First-principles data

formula, space group, functional, spin magnetization [T]
Mg2MnCr3S8, R-3m, r2SCAN+SOC, 0.57
FeCoAlGe, P4mm, r2SCAN+SOC, 0.09
Fe5Ni, P4/mmm, r2SCAN+SOC, 2.41
TaNiVS4, Imma, r2SCAN+SOC, 0.16